Computed values

r²SCAN predicts that tetragonal Nb3Sn (niobium-tin) (P4_2/n, #86) has a volume of the conventional unit cell (32 atoms) of 624.3 Å³ and a volume per atom of 19.51 Å³.
r²SCAN gives orthorhombic W-Co-Pt compound WCoPt (Imm2, #44) a unit cell volume (Z = 2) of 82.98 Å³.
PBE predicts that rhombohedral C2SiZr (R3m, #160) has a unit cell volume (hexagonal axes) of 161.6 Å³ and a number of formula units Z of 3.
PBE gives orthorhombic praseodymium chromium selenide (PrCrSe3) (Pnma, #62) a unit cell volume (20 atoms) of 445.4 Å³.
PBE predicts that RuIr (Pm-3m) has a unit cell volume of 29.33 Å³ and a number of formula units Z of 1.
r²SCAN gives GdFeO3-type bismuth nickelate a cell volume V of 223.8 Å³ and a number of atoms in the cell of 20.
HSE06 predicts that Nb2Al3 (P4/m) has a volume of the unit cell of 162.6 Å³ and a number of atoms in the cell of 10.
r²SCAN gives tetragonal BFeGaSe4 (I-4, #82) a unit-cell volume of 310.0 Å³, a number of formula units Z of 2 and a volume per atom of 22.14 Å³.
MACE-MPA-0 (machine-learned potential) gives BaBi2 (I41/amd) a volume of the unit cell of 448.5 Å³, a number of atoms in the cell of 12 and a volume per atom of 37.38 Å³.
PBEsol gives SrCaAuCu (Amm2) a cell volume V (Z = 2) of 206.1 Å³ and a volume per atom of 25.76 Å³.
r²SCAN predicts that orthorhombic Ga3N2P (Cmc2_1, #36) has a volume of the unit cell of 333.7 Å³, a number of atoms in the cell of 24 and a volume per atom of 13.90 Å³.
r2SCAN+D3(BJ)-ATM gives Ga6ScAlO12 (R-3) a volume of the conventional unit cell (hexagonal axes) of 598.1 Å³ and a number of formula units Z of 3.
PET-OMat-S+D3(BJ) (machine-learned potential) gives NaZnSH (R-3m) a volume of the conventional unit cell (hexagonal axes) of 385.1 Å³ and a number of formula units Z of 6.
r²SCAN gives monoclinic AsP4Sc (P2_1/m, #11) a cell volume of 232.4 Å³ and a number of atoms in the cell of 12.
r²SCAN gives monoclinic ordered Cs0.2K0.8F (C2/m, #12) a unit cell volume (20 atoms) of 408.5 Å³.
r2SCAN+rVV10 predicts that monoclinic sodium silver thorium telluride (Na2Ag2ThTe4) (C2/m, #12) has a cell volume V of 528.3 Å³ and a number of atoms in the cell of 18.
PET-OMat-S (machine-learned potential) gives tetragonal cesium rubidium calcium antimonide (CsRbCa2Sb2) (P4mm, #99) a volume of the unit cell (6 atoms) of 257.7 Å³.
r²SCAN predicts that trigonal Cd3SeTe5Zn3 (P3m1, #156) has a volume of the unit cell (12 atoms) of 370.1 Å³.
r²SCAN predicts that cubic W-Mo-Cr compound WMo2Cr (F-43m, #216) has a unit-cell volume (Z = 4) of 236.5 Å³ and a volume per atom of 14.78 Å³.
r2SCAN+D3(BJ) predicts that monoclinic SeTe5Ti2 (Pm, #6) has a cell volume of 207.7 Å³ and a number of formula units Z of 1.
PET-OMAD-S (machine-learned potential) predicts that hexagonal ordered Ge0.75Si0.25 (P-6m2, #187) has a volume of the unit cell (8 atoms) of 175.9 Å³ and a volume per atom of 21.98 Å³.
r²SCAN predicts that orthorhombic As2Cu3ReSe2 (Cmm2, #35) has a unit-cell volume of 338.1 Å³ and a number of atoms in the cell of 16.
PBEsol gives trigonal Pt-Cu-Al compound PtCu2Al3 (P-3m1, #164) a unit cell volume (6 atoms) of 80.08 Å³ and a volume per atom of 13.35 Å³.
PET-OMAD-S (machine-learned potential) gives monoclinic Pt-Au compound Pt3Au2 (C2/m, #12) a unit-cell volume of 157.3 Å³, a number of atoms in the cell of 10 and a volume per atom of 15.73 Å³.
MACE-MPA-0 (machine-learned potential) gives monoclinic zirconium titanium oxide (ZrTi2O6) (Cm, #8) a unit-cell volume (18 atoms) of 214.8 Å³.
GFN1-xTB (tight binding) gives Mo4S5Se3 (Pm) (remark: doubtful: it relaxed to a cell whose proportions differ from the given one's by over 8%) a unit-cell volume (12 atoms) of 225.5 Å³.
r2SCAN+D3(BJ) predicts that C18H4Cl4As4S4 (P-1) has a unit cell volume (Z = 1) of 541.6 Å³.
HSEsol predicts that CsAuBrCl2 (I4/mmm) has a volume of the conventional unit cell of 633.4 Å³, a number of formula units Z of 4 and a volume per atom of 31.67 Å³.
LDA predicts that orthorhombic scandium indium aluminum nitride (Sc2InAlN4) (Cmmm, #65) has a unit cell volume of 170.0 Å³, a number of atoms in the cell of 16 and a volume per atom of 10.63 Å³.
PBEsol gives Sr3CoC3N3 (P63/m) a unit-cell volume of 343.7 Å³ and a number of atoms in the cell of 20.
revTPSS gives cubic double perovskite strontium magnesium tungstate a cell volume V (Z = 4) of 500.1 Å³.
PBE gives orthorhombic sodium lithium silver chloride (NaLiAg2Cl4) (Pmm2, #25) a volume of the unit cell of 171.9 Å³, a number of formula units Z of 1 and a volume per atom of 21.49 Å³.